Computed values

Task: estimate the PBEsol + SOC result for the hafnium molybdenum phosphide HfMoP (P-62m).
Answer: Drude plasma frequency in the a direction 1.9 eV and c-axis plasma frequency 3.1 eV

Q: What does r2SCAN meta-GGA give for intermetallic NbPd₄ (I4/m)?
A: The free-carrier plasma frequency is 3.8 eV, the vF,rms is 0.37 ×10⁶ m/s, the ħω_ln is 16 meV, the Allen–Dynes root-mean-square phonon frequency ω2 is 17 meV, the EPC constant λ × second moment of the phonon energy ⟨ω²⟩ is 86 meV² and the median phonon energy weighted by α²F(ω)/ω is 16 meV.

Task: estimate the r2SCAN meta-GGA result for η-MgZn₂.
Answer: free-carrier plasma frequency 5.3 eV, vF,rms 0.86 ×10⁶ m/s, ħω_ln 15 meV, Allen–Dynes root-mean-square phonon frequency ω2 19 meV, EPC constant λ × second moment of the phonon energy ⟨ω²⟩ 110 meV² and median phonon energy weighted by α²F(ω)/ω 16 meV

Task: estimate the PBEsol + SOC result for intermetallic Ni₃Sn₄ (C2/m).
Answer: free-carrier plasma frequency 4.9 eV, vF,rms 0.64 ×10⁶ m/s, N(EF) for both spins 0.38 per eV per atom, λ 0.25, transport electron-phonon coupling constant 0.26 and energy below which phonons contribute 50% of the transport coupling constant λtr 15 meV

Q: What does r2SCAN meta-GGA give for D03 Ta₃W (Fm-3m)?
A: The free-carrier plasma frequency is 8.4 eV, the vF,rms is 0.69 ×10⁶ m/s, the ħω_ln is 14 meV, the Allen–Dynes root-mean-square phonon frequency ω2 is 16 meV, the EPC constant λ × second moment of the phonon energy ⟨ω²⟩ is 160 meV² and the median phonon energy weighted by α²F(ω)/ω is 15 meV.

Task: estimate the PBEsol + SOC result for Mg2Tl (P-62m).
Answer: free-carrier plasma frequency 5.3 eV, vF,rms 0.81 ×10⁶ m/s, N(EF) for both spins 0.37 per eV per atom, λ 0.53, transport electron-phonon coupling constant 0.52 and energy below which phonons contribute 50% of the transport coupling constant λtr 6.4 meV

Q: What does r2SCAN meta-GGA give for PdBi (P63/mmc)?
A: The free-carrier plasma frequency is 7.0 eV, the vF,rms is 1.04 ×10⁶ m/s, the N(EF) for both spins is 0.40 per eV per atom, the λ is 0.46, the transport electron-phonon coupling constant is 0.47 and the energy below which phonons contribute 50% of the transport coupling constant λtr is 8.0 meV.

Q: What does r2SCAN meta-GGA give for IrAuSn2 (P-3m1)?
A: The Drude plasma frequency in the a direction is 7.4 eV and the c-axis plasma frequency is 4.4 eV.